First-principles data

At the PBEsol, harmonic level, NbZn2 (space group Fd-3m) (element: Zn) shows a ratio of the lowest phonon gap's upper edge to its lower (1 if there is no gap) by PBEsol of 1, a zero-point energy by PBEsol of 32.8 meV per atom, a vibrational entropy at 298 K by PBEsol of 93.0 J/(mol K), a mean frequency of Zn's vibrations by PBEsol of 181 cm⁻¹, a mean force constant of Zn by PBEsol of 141 N/m and a root-mean-square displacement of Zn along one axis at 0 K by PBEsol of 0.0403 Å.

At the PBEsol, harmonic level, matlockite-type barium hydride chloride (BaHCl) shows a ratio of the lowest phonon gap's upper edge to its lower (1 if there is no gap) by PBEsol of 3.91, a zero-point energy by PBEsol of 63.2 meV per atom and a vibrational entropy at 298 K by PBEsol of 87.9 J/(mol K).

At the PBEsol, harmonic level, HP1-silicon(IV) sulfide (SiS2) shows a ratio of the lowest phonon gap's upper edge to its lower (1 if there is no gap) by PBEsol of 1.18, a zero-point energy by PBEsol of 55.0 meV per atom and a vibrational entropy at 298 K by PBEsol of 76.5 J/(mol K). Experiment gives SiS2 (Ibam) a standard entropy of 80 J/(mol K).

At the PBEsol, harmonic level, CsCdSb (space group P63/mmc) (element: Cs) shows a ratio of the lowest phonon gap's upper edge to its lower (1 if there is no gap) by PBEsol of 1.1, a zero-point energy by PBEsol of 14.4 meV per atom, a vibrational entropy at 298 K by PBEsol of 161.7 J/(mol K), a mean frequency of Cs's vibrations by PBEsol of 49 cm⁻¹, a mean force constant of Cs by PBEsol of 20 N/m and a root-mean-square displacement of Cs along one axis at 0 K by PBEsol of 0.0531 Å.